Computed values

| crystal | symmetry | functional | N(E_F) with SOC [per eV per atom] |
|---|---|---|---|
| Y4Pt3Ga16 | P4/mmm, #123 | r2SCAN meta-GGA | 0.22 |
| Hf2AgAu | Pmma | r2SCAN meta-GGA | 0.45 |
| Ag4Au | C2/m, #12 | r2SCAN meta-GGA | 0.25 |
| CaHf2Pd9 | P4/mmm | r2SCAN meta-GGA | 0.26 |
| Fr2SbBr6 | Fm-3m | r²SCAN+rVV10 | 0.42 |
| BaPt2AlSn | P21/m | r2SCAN meta-GGA | 0.59 |
| MnAu12Al6 | R-3 | r2SCAN meta-GGA | 0.30 |
| Mg4RhBi | C2/c, #15 | r2SCAN meta-GGA | 0.30 |